Simulation summary

When monoclinic CsBrF4 (C2/c, no. 15) is calculated with r2SCAN meta-GGA, the electron effective mass m* is 7.90 m_e.
When triclinic C32H18F4 (P-1, no. 2) is calculated with r2SCAN+rVV10, the electron effective mass m* is 7.90 m_e.
We ran r2SCAN+rVV10 on tetragonal AmAtF (P4/nmm, no. 129) and found that its electron effective mass m* is 0.23 m_e.
When monoclinic C6Br6 (P2_1/c, no. 14) (ε_biax = +1.5% in the (100) plane) is calculated with N12, the electron effective mass m* is 0.66 m_e.